Computed values

Q: What does r²SCAN0 give for Rb<sub>3</sub>LaBr<sub>6</sub> (R3, no. 146)?
A: The volume of the unit cell (hexagonal axes, 30 atoms) is 1314 Å³.

Task: estimate the PET-OMat-S (machine-learned potential) result for CoNi<sub>5</sub> (P4/mmm, no. 123).
Answer: volume of the unit cell (6 atoms) 64.63 Å³

Task: estimate the PET-OMat-S (machine-learned potential) result for Si<sub>3</sub>Ge<sub>2</sub>Sn (I-4m2, no. 119).
Answer: volume of the unit cell (Z = 2) 284.6 Å³

Q: What does DFT-PBEsol give for ScTa5Nb3 (Imm2)?
A: The volume of the unit cell (18 atoms) is 324.9 Å³.

Task: estimate the DFT-r2SCAN result for LiIr<sub>3</sub> (Imm2, no. 44).
Answer: volume of the unit cell (8 atoms) 108.7 Å³

Task: estimate the DFT-r2SCAN result for SrY<sub>11</sub>Zn<sub>2</sub>Se<sub>10</sub> (P4/nmm, no. 129).
Answer: volume of the unit cell (Z = 2) 1181 Å³ and volume per atom 24.61 Å³

Q: What does DFT-PBEsol give for zirconium disulfide (ZrS<sub>2</sub>) (Fm-3m, no. 225)?
A: The volume of the unit cell is 236.4 Å³ and the number of formula units Z is 4.

Q: What does DFT-PBEsol give for aluminum arsenide (AlAs) (Cmc2<sub>1</sub>, no. 36)?
A: The volume of the unit cell (8 atoms) is 183.3 Å³.

Q: What does PET-OMat-S (machine-learned potential) give for Au2Cu3InSn6 (P-3m1)?
A: The volume of the unit cell is 268.4 Å³, the number of formula units Z is 1 and the volume per atom is 22.36 Å³.

Task: estimate the r²SCAN+rVV10 result for Ag2PbBiI (P3m1).
Answer: volume of the unit cell (5 atoms) 153.8 Å³

Task: estimate the MACE-MPA-0 (machine-learned potential) result for Ta<sub>2</sub>SiGe (Pmm2, no. 25).
Answer: volume of the unit cell 64.15 Å³, number of formula units Z 1 and volume per atom 16.04 Å³

Task: estimate the r²SCAN+SOC result for La<sub>3</sub>P<sub>2</sub>Te (Immm, no. 71).
Answer: volume of the unit cell (12 atoms) 358.9 Å³

Q: What does DFT-r2SCAN give for Bi<sub>2</sub>TeO<sub>6</sub> (P2<sub>1</sub>/c, no. 14)?
A: The volume of the unit cell is 238.9 Å³ and the number of formula units Z is 2.

Q: What does SevenNet-l3i5 (machine-learned potential) give for rhodium (Rh) (Fm-3m, no. 225)?
A: The volume of the unit cell is 56.96 Å³, the number of atoms in the cell is 4 and the volume per atom is 14.24 Å³.

Q: What does r²SCANh give for ZnHfO<sub>3</sub> (R-3, no. 148)?
A: The volume of the unit cell (hexagonal axes, Z = 6) is 342.7 Å³.

Task: estimate the DFT-PBEsol result for NiRu (R-3m).
Answer: volume of the unit cell (hexagonal axes, Z = 6) 145.1 Å³ and volume per atom 12.10 Å³